CrVS3 [R-3] by DFT-r2SCAN → energy above the convex hull 31 meV atom⁻¹, cohesive energy 4.51 eV/atom, ρ 3.88 g cm⁻³
MnSc2TeO8 [Cmmm] by r2SCAN+U → energy above the convex hull 66 meV atom⁻¹, ρ 4.92 g cm⁻³, E_form (SOC) -2.483 eV/atom
hexagonal LaGdH2I4 [P-6m2, #187] by r2SCAN+rVV10 → energy above the convex hull 9 meV atom⁻¹, cohesive energy 3.82 eV/atom, ρ 5.88 g cm⁻³, E_form (SOC) -1.431 eV/atom
Fr2NaMoCl6 [Fm-3m] by r2SCAN+U+rVV10 → energy above the convex hull 0.0 meV atom⁻¹, ρ 4.53 g cm⁻³, E_form (SOC) -1.926 eV/atom
monoclinic RbPb2NpBr8 [P2/m, #10] by r2SCAN+U → energy above the convex hull 52 meV atom⁻¹, ρ 4.88 g cm⁻³
cubic ErVF6 [Fm-3m, #225] by r2SCAN+U (remark: 4f levels left out) → energy above the convex hull 52 meV atom⁻¹, ρ 4.06 g cm⁻³, total magnetic moment without the 4f contribution 2 μB per formula unit
triclinic HgCr2(P2O7)2 [P-1, #2] by r2SCAN+U → energy above the convex hull 0.0 meV atom⁻¹, ρ 4.30 g cm⁻³, E_form (SOC) -2.303 eV/atom
MnGa2MoO6 [C2/c] by r2SCAN+U → energy above the convex hull 56 meV atom⁻¹, ρ 5.47 g cm⁻³
orthorhombic CsHgScSe3 [Cmcm, #63] by r2SCAN+rVV10 → energy above the convex hull 40 meV atom⁻¹, cohesive energy 3.63 eV/atom, ρ 5.86 g cm⁻³, E_form (SOC) -1.330 eV/atom
CoGeTe3 [R-3] by r2SCAN+rVV10 → energy above the convex hull 39 meV atom⁻¹, cohesive energy 3.42 eV/atom, ρ 6.65 g cm⁻³, E_form (SOC) -0.099 eV/atom
monoclinic AcSBr [P21/c, #14] by r2SCAN+rVV10 → energy above the convex hull 4 meV atom⁻¹, cohesive energy 5.29 eV/atom, ρ 5.83 g cm⁻³, E_form (SOC) -2.479 eV/atom
orthorhombic Ba2NpO3N [Immm, #71] by DFT-r2SCAN → energy above the convex hull 11 meV atom⁻¹, cohesive energy 5.84 eV/atom, ρ 7.44 g cm⁻³, E_form (SOC) -2.752 eV/atom
triclinic BaHgP2O7 [P-1, #2] by DFT-r2SCAN → energy above the convex hull 0.0 meV atom⁻¹, cohesive energy 5.03 eV/atom, ρ 5.53 g cm⁻³, E_form (SOC) -2.372 eV/atom
K2NaPuCl6 [P21/c] by r2SCAN+rVV10 → energy above the convex hull 35 meV atom⁻¹, cohesive energy 3.82 eV/atom, ρ 3.28 g cm⁻³, E_form (SOC) -2.351 eV/atom
monoclinic K2PbBr6 [P21/c, #14] by r2SCAN+rVV10 → energy above the convex hull 41 meV atom⁻¹, cohesive energy 2.76 eV/atom, ρ 4.30 g cm⁻³, E_form (SOC) -1.201 eV/atom
monoclinic K3MnN3 [C2/m, #12] by DFT-r2SCAN → energy above the convex hull 0.0 meV atom⁻¹, cohesive energy 3.19 eV/atom, ρ 2.88 g cm⁻³
triclinic (Br3)(AsF6) [P-1, #2] by r2SCAN+rVV10 → energy above the convex hull 0.0 meV atom⁻¹, cohesive energy 2.83 eV/atom, ρ 3.79 g cm⁻³
orthorhombic K2Cu2TiTe4 [C222, #21] by r2SCAN+rVV10 → energy above the convex hull 0.0 meV atom⁻¹, cohesive energy 3.60 eV/atom, ρ 4.91 g cm⁻³, E_form (SOC) -0.811 eV/atom
triclinic KMnTiS3 [P-1, #2] by DFT-r2SCAN → energy above the convex hull 56 meV atom⁻¹, cohesive energy 4.36 eV/atom, ρ 3.06 g cm⁻³
hexagonal MoTeS [P63mc, #186] by r2SCAN+rVV10 → energy above the convex hull 55 meV atom⁻¹, cohesive energy 4.45 eV/atom, ρ 6.63 g cm⁻³, E_form (SOC) -0.588 eV/atom
monoclinic MnTeCl6 [C2/m, #12] by r2SCAN+U+rVV10 → energy above the convex hull 87 meV atom⁻¹, ρ 2.99 g cm⁻³, E_form (SOC) -0.965 eV/atom
orthorhombic Cs2PbCl3F [Immm, #71] by r2SCAN+rVV10 → energy above the convex hull 59 meV atom⁻¹, cohesive energy 3.53 eV/atom, ρ 4.19 g cm⁻³, E_form (SOC) -2.128 eV/atom
tetragonal Na2CaNbF8 [I-4m2, #119] by DFT-r2SCAN → energy above the convex hull 34 meV atom⁻¹, cohesive energy 4.91 eV/atom, ρ 3.73 g cm⁻³
rhombohedral La2CoAlO6 [R-3, #148] by r2SCAN+U → energy above the convex hull 0.0 meV atom⁻¹, ρ 6.99 g cm⁻³
KEr(SO4)2 [P21/c] by DFT-r2SCAN (remark: 4f levels left out) → energy above the convex hull 0.0 meV atom⁻¹, ρ 4.22 g cm⁻³
CsK3Bi2O5 [Cm] by DFT-r2SCAN → energy above the convex hull 43 meV atom⁻¹, cohesive energy 3.46 eV/atom, ρ 4.85 g cm⁻³, E_form (SOC) -1.405 eV/atom
monoclinic V2O3F3 [Cm, #8] by r2SCAN+U+rVV10 → energy above the convex hull 77 meV atom⁻¹, ρ 3.73 g cm⁻³
orthorhombic CaLa2Al2 [Cmmm, #65] by DFT-r2SCAN → energy above the convex hull 66 meV atom⁻¹, cohesive energy 3.74 eV/atom, ρ 3.79 g cm⁻³
rhombohedral SrTi4(AsO4)6 [R-3, #148] by DFT-r2SCAN → energy above the convex hull 0.0 meV atom⁻¹, cohesive energy 5.19 eV/atom, ρ 3.75 g cm⁻³
Cs3Sb2(NO3)3F6 [C2/c] by DFT-r2SCAN → energy above the convex hull 87 meV atom⁻¹, cohesive energy 3.86 eV/atom, ρ 3.76 g cm⁻³, E_form (SOC) -1.576 eV/atom
Cs3TlO2 [Pmmn] by r2SCAN+rVV10 → energy above the convex hull 0.0 meV atom⁻¹, cohesive energy 2.92 eV/atom, ρ 5.70 g cm⁻³, E_form (SOC) -1.189 eV/atom
Cs2VCl4 [I4/mmm] by r2SCAN+U+rVV10 → energy above the convex hull 23 meV atom⁻¹, ρ 3.57 g cm⁻³